DFT results

GdCd4O(BO3)3 [Cm] | LDA | spin moment of Gd: 6.75 μB